Calculated properties

Task: estimate the r2SCAN result for Fe5B3 (I4/mcm).
Answer: cell volume (32 atoms) 286.7 Å³

Task: estimate the AM05 result for BaCu$_2$S$_2$ (barium copper sulfide) (I4/mmm).
Answer: unit-cell volume 183.7 Å³, number of atoms in the cell 10 and volume per atom 18.37 Å³

Task: estimate the r2SCAN result for barium orthoborate (Ba$_3$(BO$_3$)$_2$) (R$\bar{3}$c).
Answer: unit cell volume (hexagonal axes) 1060 Å³, number of formula units Z 6 and volume per atom 16.06 Å³

Q: What does r2SCAN give for AgPdF$_4$ (silver palladium fluoride) (C2/m)?
A: The conventional cell volume (12 atoms) is 177.0 Å³.

Task: estimate the LDA result for aluminum(II) oxide (AlO) (P4$_1$2$_1$2).
Answer: cell volume V (16 atoms) 239.4 Å³ and volume per atom 14.96 Å³

Q: What does r²SCAN+rVV10 give for PtAu2InBi (P3m1)?
A: The unit cell volume (10 atoms) is 241.6 Å³.

Task: estimate the PBEsol result for Li$_2$K$_4$AsSb (Amm2).
Answer: cell volume 515.2 Å³ and number of atoms in the cell 16

Task: estimate the HSE06+D3(BJ) result for Y$_4$O$_4$I$_3$Br (Cm).
Answer: unit-cell volume 576.0 Å³ and number of formula units Z 2

Task: estimate the revTPSS result for Ga$_2$PSb (R3m).
Answer: volume of the unit cell (hexagonal axes) 293.1 Å³, number of atoms in the cell 12 and volume per atom 24.43 Å³

Task: estimate the PBEsol result for La$_3$Ru$_2$Cu$_4$ intermetallic (C2/m).
Answer: unit cell volume 359.5 Å³ and number of atoms in the cell 18

Task: estimate the PBEsol result for Heusler InAg$_2$Y.
Answer: unit cell volume (16 atoms) 325.6 Å³ and volume per atom 20.35 Å³

Q: What does r²SCAN+rVV10 give for GaCsSbBr$_7$ (Cm)?
A: The volume of the conventional unit cell (20 atoms) is 700.0 Å³.

Q: What does HSE06+D3 give for CdAg$_2$SiTe$_4$ (I$\bar{4}$2m)?
A: The volume of the conventional unit cell (Z = 2) is 479.0 Å³ and the volume per atom is 29.94 Å³.

Task: estimate the r²SCAN+rVV10 result for Li2ReBr6 (R-3) (remark: not the ground state).
Answer: unit-cell volume (hexagonal axes) 683.9 Å³, number of formula units Z 3 and volume per atom 25.33 Å³

Task: estimate the MACE-MPA-0 (machine-learned potential) result for full-Heusler SnCo$_2$Ti.
Answer: unit-cell volume 222.1 Å³, number of formula units Z 4 and volume per atom 13.88 Å³

Q: What does PBEsol give for Rb$_4$IrO$_4$ (rubidium iridium oxide) (I4/m) (remark: not the ground state)?
A: The unit cell volume (18 atoms) is 371.3 Å³.